First-principles data

SOGGA predicts that IrCo₄Ni₃ (space group C2/m, No. 12) (remark: doubtful: it includes the strain energy of another functional's geometry) has a formation energy of 0.05 eV per atom.
DFT-LDA predicts that In₃GaAlP₅ (space group R3m, No. 160) has a formation energy of -0.30 eV per atom.
r2SCAN meta-GGA gives Ba₂MgMoO₆ (space group Fm3̄m, No. 225) a formation energy of -2.89 eV per atom.
r2SCAN meta-GGA predicts that Sr2Ni3Sb4 (space group P-4m2) has a formation energy of -0.60 eV per atom.
r2SCAN+rVV10 gives Hg₂Zn₃O₅ (space group C2, No. 5) a formation energy of -1.12 eV per atom.
DFT (PBEsol) gives Hg₄CdS₅ (space group I4̄m2, No. 119) a formation energy of -0.29 eV per atom.
r2SCAN meta-GGA gives CsMoO₂F₃ (space group Imma, No. 74) a formation energy of -2.71 eV per atom.
r2SCAN meta-GGA gives a random alloy of Ga0.75Al1.25O3 (space group C2/m) a formation energy of -2.83 eV per atom.
HSE06 hybrid DFT predicts that AgCu₂Ga₅ (space group Cm, No. 8) has a formation energy of -0.01 eV per atom.
r2SCAN0 gives cadmium silicon phosphide (space group I4̄2d, No. 122) a formation energy of -0.32 eV per atom. When it is measured, the formation enthalpy is -108.8 kJ/mol.
r2SCAN meta-GGA predicts that Y₄Mg₅Co₂ (space group P2/m, No. 10) has a formation energy of -0.05 eV per atom.
rMS-RPBEl gives Ti₆SnPb (space group F4₁32, No. 210) (2:2 superlattice) (remark: doubtful: it includes the strain energy of another functional's geometry) a formation energy of -0.24 eV per atom.
BLYP gives melilite-type Sr₂CdGe₂OS₆ a formation energy of -1.27 eV per atom.
r2SCAN meta-GGA predicts that Lu2FeCo2 (space group Immm) has a formation energy of -0.16 eV per atom.
r2SCAN meta-GGA gives Cr₂Ge₃O₉ (space group C2/c, No. 15) a formation energy of -1.99 eV per atom.
DFT (PBEsol) predicts that Pd₂Zn₅ (space group P4/mbm, No. 127) has a formation energy of -0.32 eV per atom.
r2SCAN meta-GGA gives RbNaZn₂As₂ (space group P3̄m1, No. 164) a formation energy of -0.56 eV per atom.
r2SCAN+U predicts that CuTiF6 (space group C2/c) has a formation energy of -2.96 eV per atom.
r2SCAN+rVV10 predicts that C17H11AuClN5Pt (space group Cmc21) has a formation energy of 0.07 eV per atom.
optB88-vdW predicts that ScRhIr₂ (space group P4/mmm, No. 123) has a formation energy of -0.66 eV per atom.
r2SCAN meta-GGA predicts that Ca₂VO₃ (space group Immm, No. 71) has a formation energy of -2.84 eV per atom.
r2SCAN meta-GGA predicts that CaP₅ (space group P2₁/m, No. 11) has a formation energy of -0.45 eV per atom.
r2SCAN+rVV10 predicts that C₇H₈O₃ (space group P2₁/c, No. 14) has a formation energy of -0.32 eV per atom.
HSE06 hybrid DFT gives ZrMg₂Ga (space group I4/mmm, No. 139) a formation energy of -0.12 eV per atom.